{"formula": "Mg₃Nb₆O₁₁", "sg": "P-3m1, No. 164", "case": "O 1s XPS peak, reference: IrO2, in space group 136", "xc": "r2SCAN meta-GGA", "EB referred to the valence-band maximum (VBM) [eV]": 530.71, "XPS binding energy shift [eV]": 0.71, "initial-state shift [eV]": -0.50, "core-hole screening contribution to the binding energy shift [eV]": 1.21}
{"formula": "Zn₂Ti₃O₈", "sg": "P4₃32, No. 212", "case": "O 1s XPS peak", "xc": "HSE06 hybrid DFT", "EB referred to the valence-band maximum (VBM) [eV]": 526.37}
{"formula": "thallium(I) metaborate", "sg": "P4₁, No. 76", "case": "Tl 4f7/2 XPS peak", "xc": "HSE06 hybrid DFT", "EB referred to the valence-band maximum (VBM) [eV]": 115.65}
{"formula": "chalcopyrite zinc tin diarsenide", "case": "Zn 2p3/2 XPS peak", "xc": "HSE06 hybrid DFT", "EB referred to the valence-band maximum (VBM) [eV]": 1018.56}
{"formula": "barium orthovanadate", "sg": "R-3m, No. 166", "case": "Ba 3d XPS peak, reference: barium, in space group 229", "xc": "r2SCAN meta-GGA", "EB referred to the valence-band maximum (VBM) [eV]": 777.81, "XPS binding energy shift [eV]": -2.69, "initial-state shift [eV]": -4.72, "core-hole screening contribution to the binding energy shift [eV]": 2.04}
{"formula": "Al₄SbAs₃", "sg": "P-43m, No. 215", "case": "Al 2p3/2 XPS peak", "xc": "HSE06 hybrid DFT", "EB referred to the valence-band maximum (VBM) [eV]": 72.79}
{"formula": "3C-carborundum", "case": "Si 2p3/2 XPS peak", "xc": "HSE06 hybrid DFT", "EB referred to the valence-band maximum (VBM) [eV]": 98.77}
{"formula": "BiGaTeCl₄", "sg": "I-4, No. 82", "case": "Te 3d XPS peak, reference: NiTe2, in space group 164", "xc": "r2SCAN meta-GGA", "EB referred to the valence-band maximum (VBM) [eV]": 571.75, "XPS binding energy shift [eV]": -0.87, "initial-state shift [eV]": -1.88, "core-hole screening contribution to the binding energy shift [eV]": 1.01}